Ca1 H2 Sn1 Sr2 [Cmcm]
functional: r2SCAN+rVV10
absolute value of eQV_zz/h at the hydrogen nucleus: 0.0039 MHz
highest NQR transition frequency for H: 0.0033 MHz

Al1 As1 Ca1 [Pnma]
functional: r²SCAN
absolute value of eQV_zz/h at the aluminum nucleus: 9.94 MHz
highest NQR transition frequency for Al: 2.84 MHz
electric field gradient V_zz at As: 11.4 ×10²¹ V/m²
As quadrupolar asymmetry parameter η_Q: 0.19
absolute value of eQV_zz/h at the arsenic nucleus: 85.5 MHz
highest NQR transition frequency for As: 43.0 MHz

rubidium aluminum tungstate (RbAlW2O8) [P-3m1]
functional: r²SCAN
absolute value of eQV_zz/h at the aluminum nucleus: 0.171 MHz
highest NQR transition frequency for Al: 0.051 MHz
electric field gradient V_zz at W: 6.32 ×10²¹ V/m²
W quadrupolar asymmetry parameter η_Q: 0.00

Cu1 Nb1 Si2 [P4/nmm]
functional: r²SCAN
absolute value of eQV_zz/h at the copper nucleus: 9.47 MHz
highest NQR transition frequency for Cu: 4.73 MHz

Ni5 Sb1 Ti1 [P4/mmm]
functional: r²SCAN
absolute value of eQV_zz/h at the antimony nucleus: 58.8 MHz
highest NQR transition frequency for Sb: 17.6 MHz

As4 Hf2 Ni1 Pd3 Zr1 [Pm]
functional: r²SCAN
absolute value of eQV_zz/h at the nickel nucleus: 4.18 MHz
highest NQR transition frequency for Ni: 2.26 MHz

TiMoSn4 [I4/mcm]
functional: r²SCAN
absolute value of eQV_zz/h at the molybdenum nucleus: 1.27 MHz
highest NQR transition frequency for Mo: 0.381 MHz
electric field gradient V_zz at Sn: -17.8 ×10²¹ V/m²
Sn quadrupolar asymmetry parameter η_Q: 0.32

Fe9 Mo2 Nb1 [R-3m]
functional: r²SCAN
absolute value of eQV_zz/h at the molybdenum nucleus: 1.87 MHz
highest NQR transition frequency for Mo: 0.561 MHz

Cu1 Gd1 Ni1 Si2 [I-4m2]
functional: r²SCAN
absolute value of eQV_zz/h at the nickel nucleus: 1.14 MHz
highest NQR transition frequency for Ni: 0.571 MHz
electric field gradient V_zz at Cu: 0.07 ×10²¹ V/m²
Cu quadrupolar asymmetry parameter η_Q: 0.00
absolute value of eQV_zz/h at the copper nucleus: 0.373 MHz
highest NQR transition frequency for Cu: 0.186 MHz

Ba2CuAu6Si [R-3m]
functional: r²SCAN
absolute value of eQV_zz/h at the copper nucleus: 15.8 MHz
highest NQR transition frequency for Cu: 7.90 MHz
electric field gradient V_zz at Si: 1.56 ×10²¹ V/m²
Si quadrupolar asymmetry parameter η_Q: 0.02

C16H10BrNO4 [P-1]
functional: r2SCAN+rVV10
absolute value of eQV_zz/h at the bromine nucleus: 576 MHz
highest NQR transition frequency for Br: 288 MHz

Hf2 P4 Sc1 Ti1 [P2/m]
functional: r²SCAN
absolute value of eQV_zz/h at the titanium nucleus: 4.84 MHz
highest NQR transition frequency for Ti: 1.04 MHz